Calculated properties

When Al substituting for Zn in CdZn3Se4 in No. 38 (site 4e at 0.5 0.25 0.25) is calculated with DD-RSH-CAM, the charge-state transition level (+/0) referenced to the VBM is 2.59 eV and the charge-state transition level (+/0) under the CBM is 0.02 eV.
We ran r2SCAN on Hf substituting for Ga adjacent to Sn substituting for Ga in beta-Ga2O3 in No. 12 (remark: at or just beyond a band edge in HSE06) and found that its charge-state transition level (2+/0) referenced to the VBM is 3.43 eV.
We ran r2SCAN+rVV10 with HSE06 band edges on a Se-site vacancy in Ge2Sb2Se5 in No. 164 (site 2d at 1/3 2/3 0.41) (remark: further charges may be stable) and found that its charge-state transition level (2+/0) referenced to the VBM is 0.24 eV and its charge-state transition level (2+/0) under the CBM is 0.23 eV.
We ran r2SCAN on a substitutional C dopant adjacent to Co at an interstitial site in c-Si and found that its charge-state transition level (+/0) referenced to the VBM is -0.04 eV.
When B on Si's site next to Ti on Hf's site in HfSiO4 in I41/amd is calculated with HSE06, the charge-state transition level (0/−) referenced to the VBM is 1.16 eV, the charge-state transition level (0/−) under the CBM is 6.08 eV, the charge-state transition level (−/2−) referenced to the VBM is 4.33 eV, the charge-state transition level (−/2−) under the CBM is 2.91 eV, the charge-state transition level (2−/3−) referenced to the VBM is 6.48 eV and the charge-state transition level (2−/3−) under the CBM is 0.76 eV.
We ran r2SCAN with HSE06 band edges on a Mg-site vacancy in MgTa2Ir3Sb3 in No. 9 and found that its charge-state transition level (0/−) referenced to the VBM is 0.05 eV, its charge-state transition level (0/−) under the CBM is 1.47 eV, its charge-state transition level (−/2−) referenced to the VBM is 0.23 eV and its charge-state transition level (−/2−) under the CBM is 1.30 eV.
We ran HSE06 on Nb substituting for Ti in double perovskite La2MgTiO6 (remark: further charges may be stable) and found that its charge-state transition level (+/0) referenced to the VBM is 4.09 eV and its charge-state transition level (+/0) under the CBM is 0.85 eV.
We ran r2SCAN+rVV10 with HSE06 band edges on a Se-site vacancy in Mg2TeSe in No. 156 and found that its charge-state transition level (2+/0) referenced to the VBM is 1.39 eV and its charge-state transition level (2+/0) under the CBM is 1.27 eV.